Computed values

| Formula | Space group | Theory | Result |
|---|---|---|---|
| monoclinic RbTl2Br4 | P2/m | r²SCAN+rVV10 | me* along [10−1] 2.3 mₑ; electron effective mass along an axis tilted 2 degrees from [101] 3.9 mₑ; electron mass parallel to the b-axis 4.4 mₑ |
| tetragonal MnNbMoO6 | P42nm | r²SCAN+U and HSE06 | static k value 122 |
| Sr3ScRhO6 | R-3c | r2SCAN meta-GGA | specific heat (300 K) 0.450 kJ/(kg K) |
| monoclinic Ba3Eu2Si2N6 | C2/c | r2SCAN meta-GGA | Vzz at the Eu nucleus 25.9 ×10²¹ V/m²; ηQ(Eu) 0.65; Eu NQCC (absolute value) 566 MHz; highest Eu NQR frequency 159 MHz; Vzz at the Si nucleus 2.88 ×10²¹ V/m²; ηQ(Si) 0.44 |